First-principles data

According to r2SCAN meta-GGA, AuMo2Ti [P4/mmm] (remark: the magnetic order is undecided) has a net magnetization of 0.00 Bohr magnetons per atom.
According to DFT (PBEsol), TiSi2C3 [P3m1] (remark: doubtful) has an orientationally averaged electronic relative permittivity εr,∞ of 12.01 and a n_avg (long-wavelength limit, mean over directions) of 3.466.
At the r2SCAN meta-GGA level, SnGa2Sr8 [C2/m] shows a Sr 4d partial density of states at the Fermi level per eV per Sr atom of 0.38, a Ga 4s partial density of states at the Fermi level per eV per Ga atom of 0.022, a Ga 4p partial density of states at the Fermi level per eV per Ga atom of 0.20, a Sn 5s partial density of states at the Fermi level per eV per Sn atom of 0.019 and a Sn 5p partial density of states at the Fermi level per eV per Sn atom of 0.17.
At the rev-vdW-DF2 level, TiWSSe3 [C2/m] (at 1 GPa) shows a DOS within ~0.4 eV of EF of 0.616 states/eV per atom.
According to GW (G₀W₀@HSE06), ZnSnS2 [P63mc] has a calculated minimum direct band gap of 2.537 eV.
At the r2SCAN meta-GGA level, Zn3MgS4 [P-43m] (at 300 K) shows a frequency below which phonons contribute 50% of κL in 100 nm grains of 65 cm^-1 and a frequency below which phonons contribute 90% of κL in 100 nm grains of 131 cm^-1.
According to PBEsol with spin–orbit coupling, Nb5Sb4 [I4/m] has a room-temperature resistivity of 48.0 uOhm cm.
At the r2SCAN+rVV10 level, the (101) facet of InPd2Sr2 [C2/c] shows a surface energy per unit area of 0.88 J/m2.
At the PBE+D3 level, wulfenite (MoPbO4) (remark: D3 may have made this false; the highest polar mode's) shows a Γ-point TO mode frequency of 752 cm^-1.
According to rVV10, CuAu-ordered CuAlSe2 [P-4m2] (+1.6% uniaxial strain along [110], other dimensions held) has a minimum optical phonon frequency ω_min at the Γ point (imaginary modes negative) of -27.89 cm^-1.
At the r2SCAN+rVV10 level, La6Sb2PSe3 [C2/m] shows an elastic shear modulus of 37.9 GPa, a Young's modulus of elasticity of 95.8 GPa, a Poisson's coefficient ν of 0.26, a ρ of 6.15 g/cm³, a K of 67.7 GPa and a Ranganathan–Ostoja-Starzewski anisotropy index of 1.6.
At the r2SCAN meta-GGA level, Co4Fe4MnTi3Si4 [Fm-3m] shows a formation enthalpy of -0.50 eV per atom.